Computed values

## Ni<sub>25</sub>Si<sub>9</sub> (P-3)
DFT (r2SCAN) results
3d orbital population per Ni atom (occupied states): 8.9
occupied Ni 3d band center relative to the Fermi level: -2.12 eV
3p orbital population per Si atom (occupied states): 3.2
occupied Si 3p band center relative to the Fermi level: -4.87 eV

## Fe<sub>2</sub>IrSc<sub>6</sub> (Immm)
DFT (r2SCAN) results
3d orbital population per Sc atom (occupied states): 1.9
occupied Sc 3d band center relative to the Fermi level: -1.59 eV
3d orbital population per Fe atom (occupied states): 6.9
occupied Fe 3d band center relative to the Fermi level: -2.31 eV
5d orbital population per Ir atom (occupied states): 8.1
occupied Ir 5d band center relative to the Fermi level: -2.88 eV